Computed values

Formula & Space group & Method & Result \\
\hline
LaMg4Pt & Pmma & r2SCAN meta-GGA & dNN(Mg–Pt) 2.67 angstrom; dNN(La–Pt) 2.96 angstrom \\
BaCaAuSi3 & #69 & r2SCAN meta-GGA & nearest-neighbour Si–Si distance 2.32 angstrom; dNN(Au–Si) 2.44 angstrom; dNN(Ca–Si) 3.29 angstrom; dNN(Ba–Si) 3.41 angstrom \\
MoSi & #62 & r2SCAN meta-GGA & dNN(Mo–Si) 2.43 angstrom \\
SnSbAs & #156 & r2SCAN+rVV10 & dNN(Sn–As) 2.86 angstrom; dNN(Sb–As) 2.93 angstrom \\
AuIn2Te & #31 & r2SCAN+rVV10 & dNN(Au–In) 2.73 angstrom; dNN(In–Te) 2.95 angstrom \\
Sc5Pt3 & #130 & r2SCAN meta-GGA & dNN(Sc–Pt) 2.73 angstrom \\
ZnCr2O6 & #12 & r2SCAN+U & dNN(Cr–O) 1.60 angstrom; dNN(Zn–O) 2.05 angstrom \\
CrGeO4 & Cmmm & r2SCAN+U & dNN(Ge–O) 1.88 angstrom; dNN(Cr–O) 1.89 angstrom \\
TiRh4Zn2Sn & #123 & r2SCAN meta-GGA & dNN(Rh–Zn) 2.64 angstrom; dNN(Ti–Rh) 2.64 angstrom; dNN(Rh–Sn) 2.67 angstrom \\
La4Sn2O & P21/m & r2SCAN meta-GGA & dNN(La–O) 2.33 angstrom; dNN(La–Sn) 3.21 angstrom \\
SrCa2ZnO4 & #63 & r2SCAN meta-GGA & dNN(Zn–O) 1.94 angstrom; dNN(Ca–O) 2.28 angstrom; dNN(Sr–O) 2.60 angstrom \\
SbB2O4F & P32 & r2SCAN meta-GGA & dNN(B–F) 1.40 angstrom; dNN(B–O) 1.45 angstrom; dNN(Sb–O) 2.05 angstrom \\
EuFeP2O7 & #2 & r2SCAN+U & dNN(P–O) 1.50 angstrom; dNN(Fe–O) 2.02 angstrom; dNN(Eu–O) 2.45 angstrom \\
HfV6Sn6 & #191 & r2SCAN meta-GGA & nearest-neighbour V–V distance 2.73 angstrom; dNN(V–Sn) 2.75 angstrom; dNN(Hf–Sn) 3.01 angstrom \\
CaLaPtSi3 & #69 & r2SCAN meta-GGA & dNN(Pt–Si) 2.36 angstrom; nearest-neighbour Si–Si distance 2.37 angstrom; dNN(Ca–Si) 3.21 angstrom; dNN(La–Si) 3.22 angstrom \\
Ni8RuRh2 & #12 & r2SCAN meta-GGA & nearest-neighbour Ni–Ni distance 2.46 angstrom; dNN(Ni–Rh) 2.52 angstrom; dNN(Ni–Ru) 2.53 angstrom \\